Q: What does r2SCAN give for ZrV3N4 (space group Pm-3m) (remark: doubtful: the cell and its end members may not have kept one structure)?
A: The energy of mixing from ZrN and VN in the Fm-3m structure is 126.8 meV/atom.